CaLaPt4 in No. 71 / PET-OMat-S (machine-learned potential) / lowest optical phonon at the zone centre (negative if imaginary) 28.39 cm⁻¹
La2CuAu in Pmc21 / r2SCAN / states at the Fermi level 0.53 per eV per atom